When NbYSe$_2$Te$_2$ (P$\bar{6}$m2) is calculated with PBE+D3(BJ), the conventional cell volume is 156.7 Å³, the number of formula units Z is 1 and the volume per atom is 26.11 Å³.
When Cu3GaS4 (I-42m) is calculated with MACE-MPA-0 (machine-learned potential), the conventional cell volume (16 atoms) is 297.1 Å³.
When InPd$_4$Tb$_3$ (Im$\bar{3}$m) is calculated with DFT-r2SCAN, the cell volume V is 326.7 Å³, the number of formula units Z is 2 and the volume per atom is 20.42 Å³.
When BaSr2MgTe4 (Imma) is calculated with DFT-PBEsol, the cell volume is 1129 Å³, the number of atoms in the cell is 32 and the volume per atom is 35.28 Å³.
When Hf$_8$C$_5$ (R$\bar{3}$m) is calculated with DFT-r2SCAN, the unit cell volume (hexagonal axes) is 594.4 Å³ and the number of atoms in the cell is 39.
When CdSiNSb (P3m1) is calculated with DFT-r2SCAN, the cell volume V (4 atoms) is 84.90 Å³ and the volume per atom is 21.23 Å³.
We ran DFT-r2SCAN on Rh$_2$La$_2$O$_7$ (Fd$\bar{3}$m) and found that its volume of the conventional unit cell (Z = 8) is 1145 Å³.
When α-BaZn2As2 (Pnma) is calculated with SCAN, the cell volume V is 458.8 Å³ and the number of atoms in the cell is 20.
When ScBiO$_3$ (R$\bar{3}$) is calculated with vdW-DF-cx, the volume of the conventional unit cell (hexagonal axes, 30 atoms) is 410.7 Å³ and the volume per atom is 13.69 Å³.
When rhombohedral TiBaO$_3$ is calculated with DFT-r2SCAN, the cell volume V (hexagonal axes, Z = 3) is 195.6 Å³ and the volume per atom is 13.04 Å³.
When Ti$_{16}$Ge$_7$OsO$_{48}$ (P222) is calculated with DFT-HSE06, the cell volume V is 1423 Å³ and the number of formula units Z is 1.
We ran DFT-PBEsol on NbLiTe$_2$ (P6$_3$/mmc) and found that its unit cell volume is 176.1 Å³, its number of atoms in the cell is 8 and its volume per atom is 22.02 Å³.
We ran MS1 on Pt$_3$Re (P6$_3$/mmc) and found that its unit cell volume is 117.2 Å³ and its number of formula units Z is 2.
We ran SevenNet-l3i5 (machine-learned potential) on Hf$_2$SnGeO$_8$ (P2) and found that its cell volume V is 139.7 Å³, its number of atoms in the cell is 12 and its volume per atom is 11.64 Å³.
We ran PET-OMat-S (machine-learned potential) on NiPtCo$_2$Si$_4$ (Pm) and found that its unit cell volume (8 atoms) is 102.2 Å³.
We ran DFT-r2SCAN on WSi (P4/nmm) and found that its volume of the conventional unit cell is 55.96 Å³ and its number of formula units Z is 2.